Ge1 Se3 Sn2 (Immm, No. 71) / r2SCAN+rVV10 / density of states at the Fermi energy 0.017 per eV per atom
Cu5O4(PO4)2 (P21/c) / r2SCAN meta-GGA / density of states at the Fermi energy 0.13 per eV per atom
B6 Hf2 V1 (P6/mmm, No. 191) / r2SCAN meta-GGA / density of states at the Fermi energy 0.21 per eV per atom
Mn1 Nb2 Ta1 (I4/mmm, No. 139) / r2SCAN meta-GGA / density of states at the Fermi energy 0.67 per eV per atom
Nb1 P1 (P6̄m2, No. 187) / r2SCAN meta-GGA / density of states at the Fermi energy 0.19 per eV per atom
In1 Si1 Y4 (P2₁/m, No. 11) / r2SCAN meta-GGA / density of states at the Fermi energy 0.60 per eV per atom
AuIn3Sn (C2/m) / r2SCAN meta-GGA / density of states at the Fermi energy 0.42 per eV per atom
Ga3 Zn7 (C2/m, No. 12) / r2SCAN meta-GGA / density of states at the Fermi energy 0.22 per eV per atom
Sc5HfRu6 (Immm) / r2SCAN meta-GGA / density of states at the Fermi energy 0.63 per eV per atom
Y2CuZn2 (Immm) / r2SCAN meta-GGA / density of states at the Fermi energy 0.80 per eV per atom
Mg1 Ni5 Ti4 (P4/mmm, No. 123) / r2SCAN meta-GGA / density of states at the Fermi energy 1.05 per eV per atom
Ni7 Sb1 Si2 (I4/mmm, No. 139) / r2SCAN meta-GGA / density of states at the Fermi energy 0.48 per eV per atom